{"compound": "tetragonal NbRu5Si4", "space_group": "No. 123", "method": "HSE06 hybrid DFT", "N(E) within ~0.2 eV of E_F [states/eV per atom]": 0.288, "shear modulus (VRH average) [GPa]": 89.13, "VRH Young's modulus [GPa]": 242.1, "elastic stiffness constant C11 [GPa]": 541.7, "elastic stiffness constant C12 [GPa]": 152.8, "elastic stiffness constant C13 [GPa]": 176.2}
{"compound": "rhombohedral Hf2GaN", "space_group": "No. 166", "system": "-0.5% [11-20] uniaxial strain", "method": "r2SCAN meta-GGA", "N(E) within ~0.2 eV of E_F [states/eV per atom]": 0.342, "mean Fermi speed [10⁵ m/s]": 5.612, "strain energy per atom [meV/atom]": 0.331, "uniaxial stress σ (positive in tension) [GPa]": -1.253}
{"compound": "tetragonal CaLaIr", "space_group": "No. 107", "method": "GGA-PBEsol", "remark": "doubtful", "N(E) within ~0.2 eV of E_F [states/eV per atom]": 0.659, "mean Fermi speed [10⁵ m/s]": 2.352}
{"compound": "tetragonal TiNbMnRu", "space_group": "No. 99", "system": "(110)-oriented surface, slab thickness = 6.4 Å", "method": "GGA-PBEsol", "N(E) within ~0.2 eV of E_F [states/eV per atom]": 0.984, "spin polarization near the Fermi level [%]": -42.01, "maximum site-projected spin moment [μB]": 1.671}
{"compound": "Zr4IrPt", "space_group": "P4/mcc", "system": "(101) surface, 8.4 Å film", "method": "r2SCAN meta-GGA", "N(E) within ~0.2 eV of E_F [states/eV per atom]": 1.022}
{"compound": "rhombohedral TiPt2Al4", "space_group": "No. 166", "system": "(11-20) plane strained biaxially by +1.5%", "method": "r2SCAN meta-GGA", "N(E) within ~0.2 eV of E_F [states/eV per atom]": 0.444, "spin polarization near the Fermi level [%]": 56.02, "maximum site-projected spin moment [μB]": 0.742, "strain energy per atom [meV/atom]": 4.672, "average in-plane normal stress (+ tensile, − compressive) [GPa]": 3.503}
{"compound": "rhombohedral SrAg2Ga", "space_group": "No. 166", "method": "GGA-PBEsol", "N(E) within ~0.2 eV of E_F [states/eV per atom]": 0.495, "mean Fermi speed [10⁵ m/s]": 6.826}
{"compound": "rhombohedral Cd4ZnSe5", "space_group": "No. 166", "method": "GGA-PBEsol", "N(E) within ~0.2 eV of E_F [states/eV per atom]": 0.319}
{"compound": "rhombohedral Pd3Se2", "space_group": "No. 155", "method": "BLYP", "N(E) within ~0.2 eV of E_F [states/eV per atom]": 0.387}
{"compound": "cubic Hf2MoPd", "space_group": "No. 225", "method": "GGA-PBEsol", "N(E) within ~0.2 eV of E_F [states/eV per atom]": 0.401, "mean Fermi speed [10⁵ m/s]": 4.501, "shear modulus (VRH average) [GPa]": 77.14, "VRH Young's modulus [GPa]": 202.0, "elastic stiffness constant C11 [GPa]": 285.1, "elastic stiffness constant C12 [GPa]": 122.3}
{"compound": "hexagonal MoPdGe", "space_group": "No. 189", "method": "HISS", "N(E) within ~0.2 eV of E_F [states/eV per atom]": 0.378}
{"compound": "tetragonal Ba2PtZnN", "space_group": "No. 123", "method": "r2SCAN meta-GGA", "N(E) within ~0.2 eV of E_F [states/eV per atom]": 0.716}
{"compound": "orthorhombic Ta5Zr", "space_group": "No. 65", "system": "cell parameters taken from Ta5Nb", "method": "r2SCAN+SOC", "N(E) within ~0.2 eV of E_F [states/eV per atom]": 1.409}
{"compound": "MgMnPt4Au2N2", "space_group": "I4/mmm", "method": "r2SCAN meta-GGA", "remark": "not the ground state", "N(E) within ~0.2 eV of E_F [states/eV per atom]": 0.343, "spin polarization near the Fermi level [%]": -3.19, "maximum site-projected spin moment [μB]": 3.377}
{"compound": "orthorhombic Ti2WCo3Ge3", "space_group": "No. 38", "system": "(010)-oriented surface, slab thickness = 15.7 Å", "method": "GGA-PBEsol", "N(E) within ~0.2 eV of E_F [states/eV per atom]": 0.851, "spin polarization near the Fermi level [%]": -12.91, "maximum site-projected spin moment [μB]": 1.014}
{"compound": "CsCl-type VRu", "method": "vdW-DF-cx", "N(E) within ~0.2 eV of E_F [states/eV per atom]": 1.633, "mean Fermi speed [10⁵ m/s]": 2.979}